| compound | symmetry | theory | remark | total spin moment [μB/formula unit] |
|---|---|---|---|---|
| sphalerite-type copper monofluoride | - | rVV10 | - | 0.07 |
| trigonal TlPb2 | P-3m1 | DFT (r2SCAN) | - | 0.00 |
| trigonal Pt2InSe3 | P-3m1 | DFT (r2SCAN) | - | 0.00 |
| Nb2TiVO8 | Cm | hybrid DFT (HSE06) | another spin order may be lower | 2.03 |
| cubic NiPdAuZn | F-43m | DFT (r2SCAN) | - | 0.00 |
| triclinic diarsenic trioxide | P-1 | DFT (LDA) | - | 0.00 |
| triclinic TlCu2HfBr8 | P-1 | r2SCAN+rVV10 | - | 0.00 |
| monoclinic AuRuF7 | P2_1/m | r2SCAN+rVV10 | the magnetic order is undecided | 0.00 |
| Ta8PdCu | R-3m | r2SCAN+rVV10 | - | 0.00 |
| rhombohedral Pt3AlO8 | R-3m | r2SCAN+rVV10 | - | 1.00 |
| monoclinic Co4Sn5 | P2_1/m | DFT (r2SCAN) | - | 0.00 |
| Ba3CrO5 | I4/mcm | DFT (r2SCAN) | - | 0.00 |
| orthorhombic Ga4SeS5 | Pmm2 | r2SCAN+rVV10 | - | 0.00 |
| double perovskite Ca2FeWO6 | - | DFT-PBE | - | 4.0 |
| Nd8V7SiO32 | Pmm2 | DFT (r2SCAN) | 4f moments left out; the magnetic order is undecided | 1.00 |
| Co10SiGe | C2/m | v2-sregTM | another spin order may be lower | 14.86 |
| Cd3C2Se2I4 | Pm | hybrid DFT (HSE06) | - | 0.00 |
| monoclinic Mn2Pt2Ni7 | C2/m | DFT (r2SCAN) | another spin order may be lower | 13.11 |
| triclinic MgFeV2O6 | P1 | DFT (r2SCAN) | another spin order may be lower | 2.0 |
| Hf4ZnC2N | P63/mmc | DFT (r2SCAN) | - | 0.00 |
| CoO | P4/nmm | r2SCAN+U+rVV10 | - | 0.00 |
| Ga32O47Te | C2 | B3LYP | - | 0.00 |
| NaLiB2O4 | R3 | DFT (r2SCAN) | - | 0.00 |
| orthorhombic Fe3Co2Ni7 | Amm2 | DFT (LDA) | another spin order may be lower | 15.34 |
| orthorhombic CsKP3 | Fmmm | HSEsol | - | 0.00 |
| rhombohedral LiBe4P3 | R-3m | DFT (r2SCAN) | - | 0.00 |
| tetragonal Ni6AlSn | P4/mmm | DFT (r2SCAN) | the magnetic order is undecided | 0.00 |
| orthorhombic La2Ti3O9 | Pmmm | DFT (r2SCAN) | - | 0.00 |
| orthorhombic V2Ir7 | Cmmm | DFT-PBE | - | 0.00 |
| orthorhombic Ba2NbVC2N2 | Pmma | DFT (r2SCAN) | - | 0.00 |
| orthorhombic Zr6FeGa5 | Immm | hybrid DFT (HSE06) | another spin order may be lower | 2.35 |
| cubic K4BaPu3O12 | Im-3m | DFT (r2SCAN) | - | 6.0 |